amorphous silicon-selenium (11 at.% Si and 89 at.% Se) | r2SCAN+rVV10 (remark: a learned potential made the glass) | isochoric specific heat capacity from harmonic phonons at 100 K: 0.229 J/g·K | isochoric specific heat capacity from harmonic phonons at 150 K: 0.271 J/g·K | isochoric specific heat capacity from harmonic phonons at 200 K: 0.295 J/g·K | isochoric specific heat capacity from harmonic phonons at 250 K: 0.309 J/g·K | isochoric specific heat capacity from harmonic phonons at 300 K: 0.317 J/g·K | isochoric specific heat capacity from harmonic phonons at 400 K: 0.326 J/g·K
orthorhombic intermetallic Mo2RhCo (space group Pmmm), +3.6% uniaxial deformation along [001] | HSE06 | lowest zone-center optical phonon frequency (negative if imaginary): 139.8 cm^-1
Ba2BiI (space group P4/mmm) | PET-OMat-S (machine-learned potential) (remark: without LO-TO splitting) | maximum zone-center phonon frequency (no LO-TO splitting): 98 cm^-1
MgCdZn2Te4 (space group I-42m) | r2SCAN and r2SCAN+rVV10 | total (electronic + ionic) dielectric constant: 9.6
CuNbO3(110) with an AuSn(10-11) overlayer | r2SCAN+rVV10 | shortest interfacial contact distance: 2.24 Å
orthorhombic CsNa2BO3 (space group Pmmn), electrons as charge carriers | r2SCAN+SOC | 300 K Seebeck coefficient when doped to 1e+18 carriers per cubic centimeter: -387 μV/K | 300 K Seebeck coefficient when doped to 1e+19 carriers per cubic centimeter: -198 μV/K | 300 K Seebeck coefficient when doped to 1e+20 carriers per cubic centimeter: -61 μV/K
h-BN, magnesium-vacancy pair (Mg_B–V_B) | PBE0 (remark: Mg_B–v_B(+1) can rearrange into a lower defect; Mg_B–v_B(0) can rearrange into a lower defect; Mg_B–v_B(0) has rearranged away from the named sites; Mg_B–v_B can rearrange into a lower defect) | (+/0) defect level above the top of the valence band: 1.25 eV
rhombohedral manganese cobalt gallium germanide Mn4Co8Ga3Ge (space group R-3m) | r²SCAN | average QTAIM atomic volume of Mn: 10.2 Å^3 | average QTAIM atomic volume of Co: 11.8 Å^3 | average QTAIM atomic volume of Ga: 11.6 Å^3 | average QTAIM atomic volume of Ge: 13.1 Å^3